{"compound": "Ag1 Mg3 Y3 Zn2", "space_group": "P-62m, hexagonal", "method": "r²SCAN", "electric field gradient V_zz at Y [×10²¹ V/m²]": 3.88, "asymmetry parameter of the electric field gradient at Y": 0.74, "electric field gradient V_zz at Mg [×10²¹ V/m²]": 0.13, "asymmetry parameter of the electric field gradient at Mg": 0.24, "absolute value of eQV_zz/h at the magnesium nucleus [MHz]": 0.621, "Mg NQR frequency ν_NQR (highest line) [MHz]": 0.184}
{"compound": "Bi1 Se2 Sn1 Y4", "space_group": "P2/m, monoclinic", "method": "r2SCAN+rVV10", "elastic modulus c46 [GPa]": 19.4}
{"compound": "boron nitride/PtSeTe van der Waals heterostructure", "method": "r2SCAN+rVV10 with HSE06 band edges", "conduction band offset (BN relative to PtSeTe) [eV]": 2.53}
{"compound": "F4 In1 V1", "space_group": "C2/c, monoclinic", "method": "r2SCAN+U", "electron effective mass perpendicular to the ab plane [mₑ]": 15, "electron effective mass along b [mₑ]": 23}